Task: estimate the r²SCAN result for YPd4Zn8 (space group I4/mmm).
Answer: mean Bader basin volume (Y) 15.9 Å³, mean Bader basin volume (Pd) 18.3 Å³ and mean Bader basin volume (Zn) 14.3 Å³

Task: estimate the r²SCAN result for MgPd3P (space group P21/c).
Answer: mean Bader basin volume (Mg) 6.1 Å³, mean Bader basin volume (Pd) 19.1 Å³ and mean Bader basin volume (P) 15.4 Å³

Task: estimate the r²SCAN result for Sc2Mo4In3C3 (space group C2/c).
Answer: mean Bader basin volume (Sc) 10.4 Å³, mean Bader basin volume (Mo) 15.3 Å³, mean Bader basin volume (In) 23.4 Å³ and mean Bader basin volume (C) 11.2 Å³

Q: What does r²SCAN give for PuRuB$_2$ (space group Pnma)?
A: The mean Bader basin volume (Pu) is 17.4 Å³, the mean Bader basin volume (Ru) is 15.6 Å³ and the mean Bader basin volume (B) is 8.5 Å³.